compound, symmetry, system, method, remark, result
Al₂Zn₃Ag₃, "C2/m, no. 12", -, r2SCAN meta-GGA, -, colour CIELAB (L*) 87; colour CIELAB (a*) -1; colour CIELAB (b*) -2; colour CIELAB (C*) 2
PtF₄, "Fdd2, no. 43", electrons, HSE06 with spin–orbit coupling, "The electrons are so heavy that they may hop rather than move in bands, which the calculation assumes", Seebeck coefficient at 900 K (doping 1e+18 per cm³) -850 μV/K; Seebeck coefficient at 900 K (doping 1e+19 per cm³) -652 μV/K; Seebeck coefficient at 900 K (doping 1e+20 per cm³) -454 μV/K; Seebeck coefficient at 900 K (doping 1e+21 per cm³) -253 μV/K
ordered In₀.₅Ga₀.₅S₀.₅Se₀.₅, -, "sheet, in-plane εxx = εyy = +0.75%", r2SCAN meta-GGA, doubtful, ionization energy 5.72 eV
Rb2TcI2Br4, C2/m, -, r²SCAN+rVV10, -, Neel temperature 29 K; mean field temperature 41 K; Curie Weiss temperature -71 K; magnon bandwidth 9.7 meV; fastest magnon speed 7.9 km/s; slowest magnon speed 3.7 km/s
Ge3O4, P21/c, -0.75% uniaxial strain along [001], rVV10, without LO-TO splitting, highest zone-center phonon 718 cm⁻¹
Cu₂MgO₃, "Cmmm, no. 65", -, MACE-MPA-0 (machine-learned potential), -, formation energy -1.22 eV per atom
margarite (CaAl₄Si₂O₁₂H₂), -, -, r2SCAN meta-GGA, -, hole mass (along a) 9.7 m_e; hole mass (along b) 13 m_e
In₃Ir₂Zr₃, "P6̄2m, no. 189", -, r2SCAN meta-GGA, -, mean interband ε2 from 800 to 2500 nm 42
SnZnHf₄N₂, "P6̄m2, no. 187", -, r2SCAN meta-GGA, -, absorption of a small sphere in water (400 to 700 nm) 16 μm²/μm³; absorption of a small sphere in water (700 to 1350 nm) 4.6 μm²/μm³
V₅Nb₃O₂₀, "P4/n, no. 85", -, r²SCAN+U, -, "electronic permittivity 5.15; lowest optical vibration 50 cm⁻¹; highest vibration at Γ, with the longitudinal shift 1038 cm⁻¹; largest principal Born charge of V 8.94 e; largest principal refractive index 2.38"
Y2ScAuO, P4/mmm, -, r2SCAN meta-GGA, -, shear modulus 57.7 GPa; Young's modulus 146 GPa; Poisson ratio 0.27; density 7.48 g/cm³; hydrostatic bulk modulus 105 GPa; universal anisotropy index 0.14
ordered In₀.₂₅Al₀.₇₅Sb, "P4̄3m, no. 215", electrons, r²SCAN with spin–orbit coupling, "The undoped crystal's own electrons and holes change the coefficient by 10 μV/K or more up to 10¹⁸ per cm³ at 900 K, and the second set's often at heavier doping and lower temperature too. Those values hang on the gap, and on giving electrons and holes the same relaxation time. r2SCAN usually makes a gap too narrow. HSE06 gives these bands a gap of 1.27 eV", Seebeck coefficient at 600 K (doping 1e+18 per cm³) -483 μV/K; Seebeck coefficient at 600 K (doping 1e+19 per cm³) -292 μV/K; Seebeck coefficient at 600 K (doping 1e+20 per cm³) -153 μV/K; Seebeck coefficient at 600 K (doping 1e+21 per cm³) -100 μV/K
In₇Ir₅, "I4mm, no. 107", -, r2SCAN meta-GGA, -, theoretical band gap 0.00 eV
Mn₂Y₂CSi₂, "C2/m, no. 12", at 1.5 GPa, r2SCAN meta-GGA, -, lowest optical phonon at the zone centre (negative if imaginary) 148.5 cm⁻¹
Cmcm ZrSi2(001) on I41/amd HfSiO4(110), -, -, r²SCAN+rVV10, -, shortest distance across 1.82 Å; interface dipole 0.30 eV
Pt₄Ru₃Fe, "I4/mmm, no. 139", -, DFT (PBEsol), not the ground state, mean distance to the nearest neighbour 2.683 Å; lattice constant a 5.366 Å; mean distance from Ru to its 12 nearest neighbours 2.705 Å